Simulation summary

## CaAgAuZn2 (Imm2)
r2SCAN meta-GGA results
C_abs/V of a small sphere in water (400–700 nm): 24 μm²/μm³
C_abs/V of a small sphere in water (700–1350 nm): 3.0 μm²/μm³

## Ru5GeSi4 (P4/mmm)
r2SCAN meta-GGA results
C_abs/V of a small sphere in water (400–700 nm): 11 μm²/μm³
C_abs/V of a small sphere in water (700–1350 nm): 9.5 μm²/μm³

## PdCuAl₃ (Cmc2₁)
r2SCAN meta-GGA results
C_abs/V of a small sphere in water (400–700 nm): 10 μm²/μm³
C_abs/V of a small sphere in water (700–1350 nm): 3.1 μm²/μm³

## Ag8Zn4Bi (I4/mmm)
r2SCAN meta-GGA results
C_abs/V of a small sphere in water (400–700 nm): 12 μm²/μm³
C_abs/V of a small sphere in water (700–1350 nm): 4.5 μm²/μm³